DFT results

With r²SCAN, we obtain for pyrite-type OsSe2 an enthalpy of formation of -0.27 eV atom⁻¹. Experiment gives it a formation enthalpy of -28.7 kcal/mol, or -0.415 eV/atom (298 K).
With PBEsol, we obtain for rhombohedral Co1 Cu3 Ni3(11-20) [R3m] (3.7 Å film) a calculated VBM–CBM gap of 0.00 eV.
With r2SCAN+rVV10, we obtain for cubic I1 Ru1 Sb1 [P213] a shear modulus G of 70 GPa and a Young's modulus of 171 GPa.
Calculations on orthorhombic In4 Sr1 [Cmcm] with r²SCAN yield an ε″ (interband, 3 eV) of 7.4 and an ε″ (interband, 5 eV) of 3.4.
Calculations on Co/Pb with r²SCAN yield an excess energy per unit interface area of 1.006 J/m^2 and an ideal work of adhesion of 1.702 J/m^2.
With r²SCAN, we obtain for tetragonal Ca4 Ge1 S5 [I4] an ε(0) of 41.6.
With r2SCAN+rVV10, we obtain for rhombohedral Pt2 Te3 [R-3m] a 5d-projected local density of states at the Fermi level per eV per platinum atom of 0.16, a 5s-projected local density of states at the Fermi level per eV per tellurium atom of 0.015 and a 5p-projected local density of states at the Fermi level per eV per tellurium atom of 0.28.
Calculations on trigonal Au1 Ba6 Pd1 Pt1 [P-31c] with r²SCAN yield a shear modulus G of 9.6 GPa, a Young's modulus of 24.9 GPa, a Poisson's ratio of 0.30, a density of 5.35 g/cm^3, a B of 20.4 GPa and an AU of 0.00.
Calculations on FePt8 [P-1] with PBEsol yield an average current spin polarisation with electron–phonon scattering alone of 32 %, a largest phonon-limited transport spin polarisation along any direction of 43 %, a magnitude of the mean phonon-limited current spin polarization of 32 % and a phonon-limited electrical resistivity at 300 K in the lowest-resistivity direction of 17.10 μΩ cm.
With r²SCAN, we obtain for the (10-11) surface of NbC [P63/mmc] (ending in half a plane of Nb over C (out of 3 C), C, half a plane of Nb, C, Nb, 2 Nb and 3 C and, on the other side, ending in C over Nb, half a plane of Nb, 2 C (out of 3 C), C, half a plane of Nb and Nb) a mean specific surface energy of 2.34 J/m^2 and a half the trace of the mean surface stress tensor (tensile positive) of 2.9 N/m. When NbC (Fm-3m) is measured, the mean surface energy is 2.35 J/m².
Calculations on K2MgZrMo4O16 [C2/m] with r²SCAN yield an O 2p orbital occupancy per atom of 4.8 and a normalized first moment of the occupied O 2p projected density of states about the VBM of -1.94 eV.
Calculations on monoclinic Hg2 I6 Rb2 Th1 [C2/m] with r2SCAN+rVV10 yield a calculated VBM–CBM gap of 2.71 eV.
With SevenNet-l3i5 (machine-learned potential), we obtain for LaTeSe2O [P4/nmm] a lowest zone-centre optic mode frequency (negative when imaginary) of 30.28 cm^-1.
Calculations on hexagonal Ba1 Ir1 Zn1 [P63/mmc] with r²SCAN yield an enthalpy of formation of -0.25 eV atom⁻¹.
With r2SCAN+U, we obtain for triclinic Ca2 Cu1 O6 Os1 [P-1] a bulk modulus B of 135 GPa.
With HSE06 with spin–orbit coupling, we obtain for hole carriers in monoclinic Ba2 O21 Ta6 Te2 [C2/m] a S at carrier concentration 1e+18 cm⁻³ and T = 600 K of 781 μV K⁻¹, a S at carrier concentration 1e+19 cm⁻³ and T = 600 K of 583 μV K⁻¹, a S at carrier concentration 1e+20 cm⁻³ and T = 600 K of 385 μV K⁻¹ and a S at carrier concentration 1e+21 cm⁻³ and T = 600 K of 192 μV K⁻¹.
With r2SCAN+rVV10, we obtain for rhombohedral Cu3 In2 Sn3 [R-3m] an enthalpy of formation of 0.26 eV atom⁻¹.
Calculations on the Si0.5Ge0.5/Si(110) heterojunction with In on an interfacial Ge or Si site (0.6×10¹⁴ per cm²) with r²SCAN (remark: the alloy is an ordered stand-in) yield an interface segregation energy E_seg with respect to bulk Si of -0.20 eV and a segregation energy from bulk Si0.5Ge0.5 of 0.02 eV.
With HSE06, we obtain for tetragonal O9 Sr1 V4 [P4/n] an enthalpy of formation of -2.77 eV atom⁻¹.
Calculations on tetragonal Ge1 Mg1 Rh4 Zn2 [P4/mmm] with r²SCAN yield an elastic tensor component C11 of 317 GPa, an elastic tensor component C12 of 112 GPa, an elastic tensor component C13 of 130 GPa, an elastic tensor component C33 of 271 GPa, an elastic tensor component C44 of 99.7 GPa and an elastic tensor component C66 of 78.7 GPa.
With r²SCAN, we obtain for monoclinic Ag1 Cu3 [P21/m] an elastic tensor component C11 of 151 GPa, an elastic tensor component C12 of 121 GPa, an elastic tensor component C13 of 140 GPa, an elastic tensor component C22 of 200 GPa, an elastic tensor component C23 of 117 GPa and an elastic tensor component C33 of 147 GPa.
With r²SCAN, we obtain for cubic In3 Li3 Sn5(211) [P-43m] a surface energy per unit area of 0.61 J/m^2.
Calculations on orthorhombic Ca4 Ga3 Pd1(001) [Pmm2] (Ca termination above Pd) with r²SCAN yield a workfunction of 2.47 eV.
Calculations on tetragonal At4 Cl1 Na5 [I4/mmm] with r2SCAN+rVV10 shifted to the HSE06 gap yield a long-wavelength refractive index of 1.92, an ε_inf of 3.67, a 589 nm refractive index of 1.98, a Δn (long-wavelength limit) of 0.007, a birefringence at a wavelength of 589 nm of 0.009 and an Abbe value of 19.
With r2SCAN+U, we obtain for triclinic O24 P6 V4 Zn1 [P-1] a ratio of bulk modulus to shear modulus of 1.70, a longitudinal sound velocity of 7.39 km/s, a speed of sound (transverse waves) of 4.24 km/s, a Debye sound velocity vD of 4.71 km/s, a TD of 622 K and a κ_min of 1.7 W m⁻¹ K⁻¹.
Calculations on tetragonal As4 Cd1 In2 Si1(102) [I-42m] (As termination above CdIn2SiAs2, from the bulk band edges) with HSE06 yield a surface ionisation energy of 5.38 eV.
Calculations on tetragonal Al1 Cr1 Ni1 O4 [P4122] with r2SCAN+U yield an O 2p orbital occupancy per atom of 5.2 and a normalized first moment of the occupied O 2p projected density of states about the VBM of -3.57 eV.
With r²SCAN, we obtain for monoclinic ordered Rb0.5Li1.5S [C2/m] an energy above the convex hull of 41 meV/atom, an E_coh of 3.31 eV atom⁻¹ and a density of 2.28 g/cm^3.
With r²SCAN, we obtain for cubic Al18 Mg3 Mn2 [Fd-3m] a 3d-projected local density of states at the Fermi level per eV per manganese atom of 0.80 and a 3p-projected local density of states at the Fermi level per eV per aluminum atom of 0.21.
With r²SCAN, we obtain for rhombohedral F3 S1 Sc3 Se2 [R32] a lowest zone-centre optic mode frequency (negative when imaginary) of 65.38 cm^-1, an ε∞ (isotropic average) of 7.929 and a mean long-wavelength refractive index of 2.816.
With r²SCAN, we obtain for hexagonal Bi1 Se2 Ti1 [P-6m2] a lowest zone-centre optic mode frequency (negative when imaginary) of 38.18 cm^-1.
Calculations on amorphous Zr50Mo38N12 with r²SCAN (remark: a learned potential made the glass; some cells are partly ordered) yield a density of 7.63 g/cm^3.